Simulation summary

## tetragonal CrNb<sub>10</sub>Re (#139)
PBEsol results
cell volume (24 atoms): 400.8 Å³

## rhombohedral Fe<sub>3</sub>Ni<sub>5</sub> (#160)
r2SCAN results
cell volume (hexagonal axes): 265.3 Å³
number of formula units Z: 3

## trigonal C<sub>6</sub>Ta<sub>5</sub>V (#164)
PBE results
volume of the conventional unit cell (Z = 1): 130.7 Å³
volume per atom: 10.89 Å³

## trigonal GaTi<sub>3</sub>Zn<sub>2</sub> (#164)
LDA results
volume of the unit cell (6 atoms): 87.21 Å³

## TaW3 (Cmcm)
vdW-DF-cx results
unit cell volume (Z = 4): 260.3 Å³
volume per atom: 16.27 Å³

## tetragonal HfO<sub>4</sub>Sn (#141)
revTPSS results
cell volume V (24 atoms): 314.7 Å³

## trigonal Ba<sub>3</sub>O<sub>9</sub>ScTi<sub>2</sub> (#164)
SevenNet-0 (machine-learned potential) results
unit cell volume: 205.6 Å³
number of formula units Z: 1
volume per atom: 13.71 Å³

## Sr3SiO5 (I4/mcm)
r2SCAN+rVV10 results
volume of the conventional unit cell: 503.3 Å³
number of formula units Z: 4

## K4Rb2Au4BrCl (I-4m2)
mBEEF results
cell volume: 804.7 Å³
number of atoms in the cell: 24

## tetragonal Ge<sub>2</sub>SbSc<sub>5</sub> (#140)
r2SCAN results
unit cell volume (Z = 4): 679.4 Å³

## tetragonal AsIn<sub>2</sub>Sb (#115)
PET-OMat-S (machine-learned potential) results
unit-cell volume: 264.0 Å³
number of atoms in the cell: 8

## zincblende boron antimonide
r2SCAN results
cell volume V (Z = 4): 144.6 Å³

## MgSc2Au (P4/mmm)
LDA results
cell volume V: 78.52 Å³
number of formula units Z: 1
volume per atom: 19.63 Å³

## cubic CuMg<sub>3</sub>O<sub>4</sub> (#221)
LDA results
unit-cell volume (Z = 1): 72.31 Å³
volume per atom: 9.039 Å³

## rhombohedral FeGa<sub>3</sub>Ir<sub>4</sub> (#146)
r2SCAN results
unit cell volume (hexagonal axes): 340.6 Å³
number of formula units Z: 3
volume per atom: 14.19 Å³

## monoclinic CdMg<sub>2</sub>O<sub>8</sub>Sn<sub>5</sub> (#6)
PBE+D3(BJ) results
unit cell volume (16 atoms): 273.5 Å³

## orthorhombic Rh<sub>4</sub>Si<sub>2</sub>Y (#62)
r2SCAN results
unit cell volume: 414.1 Å³
number of atoms in the cell: 28

## HfSi2O6 (C222)
PBEsol results
conventional cell volume: 304.3 Å³
number of atoms in the cell: 18

## Zr3Te (Pm-3m)
r2SCAN results
cell volume V (4 atoms): 87.55 Å³

## DyZnAsO (P4/nmm)
r2SCAN results
cell volume V: 136.7 Å³
number of formula units Z: 2

## tetragonal MnO<sub>10</sub>Ti<sub>4</sub> (#88)
r2SCAN results
unit cell volume: 668.4 Å³
number of atoms in the cell: 60

## cubic CaO<sub>12</sub>V<sub>7</sub> (#204)
PBEsol results
unit cell volume (40 atoms): 399.2 Å³
volume per atom: 9.981 Å³

## tetragonal tungsten silicide
LAK results
conventional cell volume (6 atoms): 80.95 Å³

## trigonal BKO<sub>4</sub>Ti (#158)
r2SCAN results
unit cell volume (14 atoms): 183.0 Å³

## CsTaTeO6 (P312)
PBEsol results
volume of the unit cell: 163.3 Å³
number of formula units Z: 1
volume per atom: 18.14 Å³

## monoclinic La<sub>3</sub>Ni<sub>4</sub>Zn<sub>2</sub> (#12)
r2SCAN results
unit cell volume (18 atoms): 347.9 Å³

## Nb6GeSb (Pm-3)
r2SCAN results
cell volume (Z = 1): 142.1 Å³

## orthorhombic silver indium disulfide (AgInS<sub>2</sub>) (#33)
r2SCAN results
unit cell volume (16 atoms): 394.4 Å³

## orthorhombic Hf<sub>3</sub>N<sub>8</sub>Si<sub>3</sub> (#44)
PET-OMAD-S+D3(BJ) (machine-learned potential) results
unit-cell volume (Z = 2): 303.4 Å³

## ZnAl (Cmmm)
PBEsol results
volume of the unit cell: 63.44 Å³
number of formula units Z: 2

## monoclinic B<sub>4</sub>InN<sub>3</sub>P<sub>2</sub> (#8)
PBEsol results
volume of the conventional unit cell (Z = 2): 198.1 Å³

## MgLaY (I4mm)
HSE06 results
unit cell volume (24 atoms): 762.1 Å³
volume per atom: 31.76 Å³